Calculated properties

Crystal & Space group & Case & Theory & E$_{g}$ (RPBE) [eV] \\
\hline
TiWMn$_{2}$ & Fm$\bar{3}$m, no. 225 & compare: elements & RPBE & 0.00 \\